Computed values

r²SCAN gives Cu6Sn5 [C2/c] (at 300 K) a frequency below which heat is carried (50%) of 39 cm-1 and a frequency below which heat is carried (90%) of 94 cm-1. r²SCAN predicts that MgS3Zn2 [No. 44] (T/K = 300) has a frequency below which heat is carried (50%) of 46 cm-1 and a frequency below which heat is carried (90%) of 107 cm-1. r²SCAN gives AsCdPSi [No. 24] (T/K = 300) a frequency below which heat is carried (50%) of 31 cm-1 and a frequency below which heat is carried (90%) of 77 cm-1. r²SCAN gives weberite-type O7Sm3Ta [No. 20] (T/K = 300) a frequency below which heat is carried (50%) of 47 cm-1 and a frequency below which heat is carried (90%) of 162 cm-1.